DFT results

Task: estimate the HISS result for Fe4WTa5 in P4/mmm (at 3 GPa).
Answer: N(E) within ~0.2 eV of EF 0.395 states/eV per atom, spin polarization near the Fermi level 37.17 % and largest local magnetic moment (spin contribution) 2.396 μ_B

Task: estimate the DFT-HSE06 result for the Sn2Pd2La (100) surface in C2/m (8.4 Å film).
Answer: N(E) within ~0.2 eV of EF 0.633 states/eV per atom

Task: estimate the DFT-PBEsol result for NiPdPtFe5 in Amm2 (+1% biaxial strain in the (001) plane).
Answer: N(E) within ~0.2 eV of EF 0.888 states/eV per atom, spin polarization near the Fermi level -49.26 %, largest local magnetic moment (spin contribution) 2.684 μ_B, E_strained − E_unstrained 1.220 meV atom⁻¹ and ⟨σ∥⟩ (tension positive) 1.631 GPa

Q: What does DFT-PBEsol give for C15 Cr2Nb (+1.6% uniaxial strain along [001])?
A: The N(E) within ~0.2 eV of EF is 1.159 states/eV per atom, the E_strained − E_unstrained is 1.826 meV atom⁻¹ and the uniaxial stress (tension positive) is 2.799 GPa.

Task: estimate the DFT-PBEsol result for CuCo3Nb2 in R-3m.
Answer: N(E) within ~0.2 eV of EF 1.359 states/eV per atom, Hill-averaged shear modulus GH 110.2 GPa, Young's modulus (Voigt–Reuss–Hill average) 287.2 GPa, elastic constant C11 412.5 GPa, elastic constant C12 157.7 GPa and elastic constant C13 157.5 GPa

Q: What does r2SCAN-L give for RhMnF6 in R-3 (remark: not the ground state)?
A: The N(E) within ~0.2 eV of EF is 0.611 states/eV per atom, the spin polarization near the Fermi level is 100 % and the largest local magnetic moment (spin contribution) is 3.588 μ_B.

Task: estimate the DFT-r2SCAN result for MgZn4Se5 in R-3m.
Answer: N(E) within ~0.2 eV of EF 0.174 states/eV per atom

Task: estimate the DFT (LDA) result for CuAg2Pt in Cmmm (on the lattice of PtPd2Cu).
Answer: N(E) within ~0.2 eV of EF 0.335 states/eV per atom and average Fermi velocity 7.921 10⁵ m/s

Task: estimate the r2SCAN+SOC result for ZrRu5Si4 in P4/mmm.
Answer: N(E) within ~0.2 eV of EF 0.363 states/eV per atom

Task: estimate the optPBE-vdW result for PbZnSTe in R3m (at 0.5 GPa).
Answer: N(E) within ~0.2 eV of EF 0.109 states/eV per atom

Q: What does DFT-PBEsol give for the (100) surface of Fe2NiAs in I4/mmm (7.0 Å film)?
A: The N(E) within ~0.2 eV of EF is 0.720 states/eV per atom and the largest local magnetic moment (spin contribution) is 2.535 μ_B.

Task: estimate the DFT-r2SCAN result for Cu2CaCs2S4 in C2/m.
Answer: N(E) within ~0.2 eV of EF 0.742 states/eV per atom, Hill-averaged shear modulus GH 17.70 GPa, Young's modulus (Voigt–Reuss–Hill average) 44.62 GPa, Hill-averaged Poisson ratio 0.260, speed of sound (longitudinal, polycrystalline) 3.684 km s⁻¹ and isotropic aggregate VS 2.097 km s⁻¹

Experiment gives Fe (Im-3m) a shear modulus of 81 GPa (298 K). Experiment gives Fe (bcc, Im-3m) a Young's modulus of 211.4 GPa.
Task: estimate the DFT-HSE06 result for A15 Fe.
Answer: N(E) within ~0.2 eV of EF 0.367 states/eV per atom, spin polarization near the Fermi level -36.14 %, Hill-averaged shear modulus GH 47.67 GPa, Young's modulus (Voigt–Reuss–Hill average) 129.0 GPa, elastic constant C11 298.5 GPa and elastic constant C12 69.68 GPa

Q: What does DFT-PBEsol give for CoRh2Mo3 in P-6m2 (at 4 GPa)?
A: The N(E) within ~0.2 eV of EF is 0.939 states/eV per atom, the spin polarization near the Fermi level is -9.15 % and the largest local magnetic moment (spin contribution) is 0.421 μ_B.

Task: estimate the DFT-PBEsol result for PbSnOs in Ima2.
Answer: N(E) within ~0.2 eV of EF 0.875 states/eV per atom

Task: estimate the TM result for Ti2Nb3Ru5 in P4/mmm (+3% shear strain between [001] and [110]).
Answer: N(E) within ~0.2 eV of EF 0.909 states/eV per atom

Q: What does DFT (LDA) give for Ga2AgMg6 in P-62m?
A: The N(E) within ~0.2 eV of EF is 0.378 states/eV per atom.

Task: estimate the MS-B86bl result for Al2Ni in P-62m.
Answer: N(E) within ~0.2 eV of EF 0.365 states/eV per atom

Q: What does DFT-r2SCAN give for Cu2AgIr3 in P3m1 (+0.5% biaxial strain in the (10-10) plane)?
A: The N(E) within ~0.2 eV of EF is 0.796 states/eV per atom, the E_strained − E_unstrained is 0.803 meV atom⁻¹ and the ⟨σ∥⟩ (tension positive) is 1.937 GPa.

Q: What does DFT-r2SCAN give for Ni2Si in P-62m?
A: The N(E) within ~0.2 eV of EF is 0.312 states/eV per atom.

Task: estimate the DFT-PBEsol result for V2TiHfN4 in Pmm2.
Answer: N(E) within ~0.2 eV of EF 0.608 states/eV per atom

Q: What does DFT-PBEsol give for CdNiCu4 in P4/mmm (on the lattice of Pt4NiCd)?
A: The N(E) within ~0.2 eV of EF is 0.469 states/eV per atom.

Task: estimate the optB88-vdW result for WSi2C3 in P3m1.
Answer: N(E) within ~0.2 eV of EF 0.276 states/eV per atom

Q: What does DFT (LDA) give for ZrGa2-type Al2Ti (at 3 GPa)?
A: The N(E) within ~0.2 eV of EF is 0.439 states/eV per atom.